AuZn5 in P-62m, -1.5% biaxial strain in the (0001) plane | BEEF-vdW | V/N: 15.8 Å³ per atom
Pb4GaTaO8 in Cmmm | DFT-PBEsol | V/N: 14.2 Å³ per atom
Hg₂PoTe in P4/mmm, no. 123 | HSE12 | V/N: 29.1 Å³ per atom
Ca₃MoO₆ in R-3, no. 148 | r²SCANh | V/N: 13.7 Å³ per atom
CeIn₃Br₆ in P2₁/c, no. 14 | r²SCAN+U | V/N: 37.0 Å³ per atom
Na2PtCl6 in P21/c | DFT-r2SCAN | V/N: 23.4 Å³ per atom
Zr₂Fe₇ in C2/m, no. 12 | DFT-r2SCAN | V/N: 14.0 Å³ per atom
BeHg4Te5 in I-4 | DFT-PBEsol | V/N: 31.5 Å³ per atom